Simulation summary

Calculations on MnO$_{3}$Zr in Pnma, no. 62 with PBEsol+DMFT at 600 K, paramagnetic yield a maximum instantaneous local moment along a single axis (DMFT) of 4.86 Bohr magnetons, a maximum single-axis long-lived local moment of the paramagnetic phase from DMFT of 4.85 Bohr magnetons and a DMFT band gap in the paramagnetic phase of 4.2 eV.
Calculations on an Au-for-Pd substitution (next to 4 La and 8 Pd) in BiLaPd$_{6}$ in P4/mmm, no. 123 (substitution level 1/24) with DFT-r2SCAN yield an a-axis lattice constant of 4.200 Å, a lattice parameter c of 8.159 Å, a ⟨d$_{NN}$⟩ (dopant site, 12-fold coordination) of 2.984 Å and a lattice volume change on a per-atom basis of 0.581 %.
Calculations on Al$_{2}$Au$_{4}$Mg$_{3}$ in C2/m, no. 12 with DFT-r2SCAN yield a bare conduction-electron plasma energy E$_{p}$ of 6.79 eV, a minimum principal-axis bare plasma energy ħω_p,min of 6.28 eV, a lowest-energy plasmon of 13.57 eV, a plasmonic figure of merit −ε′/ε″ at 633 nm of 0.88, a solar absorptance α$_{s}$ (opaque) of 24 % and a luminous transmittance of a 10 nm thick film of 24 %.
With r2SCAN+rVV10 with HSE06 band edges, we obtain for the LiZn(100) (Fd$\bar{3}$m)/MgMoN$_{2}$(10$\bar{1}$4) (P6$_{3}$/mmc) interface, coincidence cell 2 (remark: this method failed a lab check: a barrier's change between two metals on one substrate) an electron injection barrier of 1.19 eV and a hole injection barrier of 0.0873 eV.
With DFT-r2SCAN, we obtain for Co$_{5}$Ge$_{3}$ in C2/c, no. 15 a PDOS(E$_{F}$) of cobalt 3d orbitals per eV per atom of Co of 0.49, a PDOS(E$_{F}$) of germanium 4s orbitals per eV per atom of Ge of 0.017 and a PDOS(E$_{F}$) of germanium 4p orbitals per eV per atom of Ge of 0.081.
Calculations on TiCoSb(100) (F$\bar{4}$3m) grown on BaTiO$_{3}$(100) (P4mm), coincidence cell 3 with r2SCAN+rVV10 yield an interfacial work of separation of 1.88 J/m², a shortest interfacial contact distance of 1.79 Å and a potential step due to the interface dipole of -0.519 eV.
With r2SCAN+rVV10, we obtain for EuI$_{2}$ in Pnma, no. 62 (calculated at 300 K) a lattice thermal conductivity κ$_{L}$ of 0.96 W/mK, a lattice contribution to thermal conductivity in the isotopically pure limit of 0.96 W/mK, a lattice thermal conductivity including grain-boundary scattering (100 nm grains) of 0.70 W/mK, a lattice contribution to the thermal diffusivity of 0.95 mm²/s, a C$_{V}$ per unit volume of 1.01 MJ/(m³ K) and a heat-capacity-weighted anharmonic linewidth (% of frequency) of 2.8.
Calculations on MgSiAs$_{2}$(101) (I$\bar{4}$2d) grown on ZnGeAs$_{2}$(101) (I$\bar{4}$2d), coincidence cell 3 with r2SCAN+rVV10 yield an interfacial work of separation of 1.78 J/m², a shortest interfacial contact distance of 2.37 Å and an interface dipole barrier of -0.52 eV.
With DFT-r2SCAN, we obtain for Br$_{2}$ClTl$_{3}$ in Immm, no. 71 a theoretical band gap of 2.56 eV.
With DFT-r2SCAN, we obtain for AlInMgY in Pmmm, no. 47 a volume of 22.4 Å^3/atom.
With PBEsol+SOC, we obtain for HgN$_{2}$Sn in I$\bar{4}$2d, no. 122 (cell parameters taken from CdSnN$_{2}$) (remark: without LO-TO splitting) a highest optical phonon frequency at Γ of 674 cm⁻¹.
Calculations on AgIn$_{8}$Li$_{2}$ in P4/mmm, no. 123 with DFT-r2SCAN yield a product of resistivity and electron mean free path along the least favourable axis of 13.0 ×10⁻¹⁶ Ω m².